According to PBE, rocksalt titanium mononitride has a density of states within about 0.4 eV of the Fermi level of 0.401 states/eV per atom. According to PBE, Au substituting for Pd in ZrTi2PdSi4 [Pm] (1 in 4) has a density of states within about 0.4 eV of the Fermi level of 0.620 states/eV per atom. At the WC level, bcc chromium metal shows a density of states within about 0.4 eV of the Fermi level of 0.733 states/eV per atom. According to revPBE, theta-tantalum mononitride [P-6m2, #187] has a density of states within about 0.4 eV of the Fermi level of 0.052 states/eV per atom.